According to r2SCAN with HSE06 band edges, Al on the Zr site (Al_Zr) in La4Zr3O12 (P1, #1) (Wyckoff site 1a, x = 0.72, y = 0.41, z = 0.88) has a ZPL position for electron capture by a center of charge 0 of 4.11 eV, a relaxation energy for electron capture in charge state 0 of 1.37 eV, a ⟨ħω⟩ (e⁻ capture, initial q = 0) of 59 meV, a lower bound on the Huang–Rhys factor S for electron capture in charge state 0 of 23.0, a classical activation energy for non-radiative electron capture by a centre of charge 0 of 1.37 eV and an emission peak energy for radiative electron capture in charge state 0 of 2.74 eV.